Simulation summary

r2SCAN meta-GGA predicts that CuPd5 [R32] has a cell volume (hexagonal axes, 18 atoms) of 261.9 Å³.
r2SCAN meta-GGA gives Ag3MgF7 [C2/m] a cell volume (Z = 2) of 293.5 Å³.
WC gives PdPt3Zn4 [P4/mmm] a cell volume of 111.4 Å³, a number of atoms in the cell of 8 and a volume per atom of 13.92 Å³.
r2SCAN meta-GGA gives Al4N3Sb [Cm] a cell volume of 237.5 Å³ and a number of formula units Z of 2.
r2SCAN meta-GGA predicts that TiZrGe2As2 [P4mm] has a cell volume of 106.6 Å³ and a number of formula units Z of 1.
BKS (force field) predicts that silicon dioxide [C2] has a cell volume (Z = 8) of 423.4 Å³.
OFR2 predicts that Y4AsBiSb2 [Cmmm] has a cell volume (16 atoms) of 448.2 Å³.
HSE06 hybrid DFT predicts that Ni6CoPt [P-6m2] (remark: doubtful: the cell isn't fully relaxed) has a cell volume (Z = 1) of 97.51 Å³.
DFT (PBEsol) predicts that La2Ir3Hg [R-3m] has a cell volume (hexagonal axes, Z = 3) of 353.3 Å³.
MACE-MPA-0 (machine-learned potential) predicts that La2ZrInO [P4/mmm] has a cell volume (5 atoms) of 118.6 Å³.
r2SCAN+D3(BJ) predicts that Mo4Se7S [R3m] has a cell volume (hexagonal axes) of 725.1 Å³ and a number of formula units Z of 3.
DFT (PBE) gives Rb2KCrF6 [Fm-3m] a cell volume (40 atoms) of 720.3 Å³.
r2SCAN+U predicts that NaFe5O8 [C2/m] has a cell volume (28 atoms) of 304.1 Å³.
PET-MAD-S 1.6 (machine-learned potential) predicts that AlBP2 [C2/m] has a cell volume of 234.8 Å³ and a number of atoms in the cell of 16.
PET-MAD-S 1.6 (machine-learned potential) gives LiAgTaNbO6 [R3] a cell volume (hexagonal axes) of 345.5 Å³ and a number of atoms in the cell of 30.
r2SCAN meta-GGA predicts that CuCd2 [Fm-3m] has a cell volume of 239.8 Å³ and a number of atoms in the cell of 12.